DFT results

## CrAgPS5 (C2/m)
r2SCAN+rVV10 results
maximum local moment m_max: 2.42 Bohr magnetons
spontaneous magnetization: 0.14 T
magnitude of the spin polarization at the Fermi level: 100 %
FM stabilisation energy against the most favourable competing order: 9 meV per magnetic atom

## Nb5Na3O10 (Amm2)
r²SCAN results
average volume per atom: 12.4 Å^3/atom

## B3 beryllium selenide
PBEsol results
lattice parameter a: 5.123 Å
density: 4.345 g/cm3
average nearest-neighbor distance: 2.219 Å
observed: a = 5.139 Å (sphalerite, 298 K), density = 4.315 g/cm³ (sphalerite)

## InAgRb2I6 (P21/c)
r2SCAN+rVV10 results
average volume per atom: 38.8 Å^3/atom

## WOClF (Immm)
r2SCAN+rVV10 results
formation enthalpy: -1.98 eV per atom

## Cu8Tl3S7 (Pmm2)
r²SCAN results
remark: the magnetic order is undecided
maximum local moment m_max: 0.08 Bohr magnetons
spontaneous magnetization: 0.01 T
magnitude of the spin polarization at the Fermi level: 6 %
FM stabilisation energy against the most favourable competing order: 1 meV per magnetic atom

## BiNiMn (P4/nmm)
r²SCAN results
density: 9.68 g/cm3
energy relative to competing phases: 159 meV/atom
cohesive energy: 3.42 eV per atom
density of states at the Fermi level: 0.49 per eV per atom

## NaCl-type cadmium selenide
PBE results
remark: doubtful
density of states within about 0.2 eV of the Fermi energy: 0.179 states/eV per atom